Calculated properties

* Cu3VSTe3 (space group R3m): LDA cell volume (hexagonal axes) 545.6 Å³, number of atoms in the cell 24